First-principles data

When BaHSBr in P6_3mc is calculated with PET-OMAD-S (machine-learned potential), the unit cell volume (8 atoms) is 229.1 Å³.